Computed values

We ran r2SCAN on SrMg2Au2Zn2 (No. 166) (remark: metallic, and in good metals electrons carry most of the heat) and found that its ratio of bulk to shear moduli (K/G) is 2.46, its longitudinal elastic wave velocity (v_l) is 3.54 km/s, its transverse elastic wave velocity v_t is 1.82 km/s, its average sound velocity is 2.03 km/s, its Debye temperature T_D is 217 K and its lower limit of lattice thermal conductivity is 0.51 W m⁻¹ K⁻¹.
When orthorhombic LaGaO3 (Pnma) is calculated with r2SCAN, the ratio of bulk to shear moduli (K/G) is 2.02, the longitudinal elastic wave velocity (v_l) is 6.43 km/s, the transverse elastic wave velocity v_t is 3.51 km/s, the average sound velocity is 3.92 km/s, the Debye temperature T_D is 512 K and the lower limit of lattice thermal conductivity is 1.4 W m⁻¹ K⁻¹.
We ran r2SCAN on GdAuAl4Ge2 (No. 166) (remark: metallic, and in good metals electrons carry most of the heat) and found that its ratio of bulk to shear moduli (K/G) is 1.69, its longitudinal elastic wave velocity (v_l) is 5.06 km/s, its transverse elastic wave velocity v_t is 2.91 km/s, its average sound velocity is 3.23 km/s, its Debye temperature T_D is 355 K and its lower limit of lattice thermal conductivity is 0.82 W m⁻¹ K⁻¹.
When La3Ni2IrZn3 (No. 189) is calculated with r2SCAN (remark: metallic, and in good metals electrons carry most of the heat), the ratio of bulk to shear moduli (K/G) is 2.89, the longitudinal elastic wave velocity (v_l) is 3.71 km/s, the transverse elastic wave velocity v_t is 1.81 km/s, the average sound velocity is 2.03 km/s, the Debye temperature T_D is 222 K and the lower limit of lattice thermal conductivity is 0.55 W m⁻¹ K⁻¹.
When Pd5Au2Ga (I4/mmm) is calculated with r2SCAN (remark: metallic, and in good metals electrons carry most of the heat), the ratio of bulk to shear moduli (K/G) is 4.65, the longitudinal elastic wave velocity (v_l) is 4.06 km/s, the transverse elastic wave velocity v_t is 1.66 km/s, the average sound velocity is 1.88 km/s, the Debye temperature T_D is 225 K and the lower limit of lattice thermal conductivity is 0.66 W m⁻¹ K⁻¹.
We ran r2SCAN on FeRh4Zn2Sn (No. 123) (remark: metallic, and in good metals electrons carry most of the heat) and found that its ratio of bulk to shear moduli (K/G) is 2.18, its longitudinal elastic wave velocity (v_l) is 5.54 km/s, its transverse elastic wave velocity v_t is 2.95 km/s, its average sound velocity is 3.30 km/s, its Debye temperature T_D is 407 K and its lower limit of lattice thermal conductivity is 1.1 W m⁻¹ K⁻¹.
When HfNbMoAl (No. 216) is calculated with r2SCAN (remark: metallic, and in good metals electrons carry most of the heat), the ratio of bulk to shear moduli (K/G) is 3.23, the longitudinal elastic wave velocity (v_l) is 5.06 km/s, the transverse elastic wave velocity v_t is 2.37 km/s, the average sound velocity is 2.67 km/s, the Debye temperature T_D is 305 K and the lower limit of lattice thermal conductivity is 0.81 W m⁻¹ K⁻¹.
When RbFe2Se3 (No. 63) is calculated with r2SCAN+rVV10, the ratio of bulk to shear moduli (K/G) is 1.75, the longitudinal elastic wave velocity (v_l) is 2.93 km/s, the transverse elastic wave velocity v_t is 1.67 km/s, the average sound velocity is 1.86 km/s, the Debye temperature T_D is 187 K and the lower limit of lattice thermal conductivity is 0.40 W m⁻¹ K⁻¹.